Computed values

formula  space group  functional  result
LiCd2InSe2S2  Fmm2  DFT (r2SCAN)  unit cell volume 824.8 Å³; number of atoms in the cell 32
MoSe₂  P6̄m2  r2SCAN+rVV10  unit cell volume (9 atoms) 192.1 Å³
SnGe₂S₃  P2₁/m  DFT (PBEsol)  volume of the conventional unit cell (Z = 2) 263.0 Å³; volume per atom 21.91 Å³
bcc Rb  -  PBE+D3(BJ)  cell volume (2 atoms) 171.3 Å³